{"compound": "Ga2Al2N3P", "space_group": "P3m1", "system": "lattice fixed to that of In2Al2N3P", "method": "DFT-PBEsol", "mean density of states in a window of roughly ±0.2 eV centred on EF [states/eV per atom]": 0.110}
{"compound": "amorphous Si45Y35B20 oxide", "method": "r2SCAN+rVV10", "remark": "a learned potential made the glass", "Cahill minimum lattice thermal conductivity at 300 K [W m⁻¹ K⁻¹]": 1.0, "Cahill-Pohl minimum thermal conductivity at high temperature [W m⁻¹ K⁻¹]": 1.2, "longitudinal sound velocity [km s⁻¹]": 5.59, "transverse sound velocity [km s⁻¹]": 3.02}
{"compound": "SrUN2", "space_group": "R-3m", "method": "hybrid DFT (HSE06)", "calculated energy band gap [eV]": 0.00}
{"compound": "Fe6GaGe", "space_group": "P-6m2", "system": "-3% (0001) biaxial strain", "method": "WC", "magnetization M [μ_B/atom]": 1.57}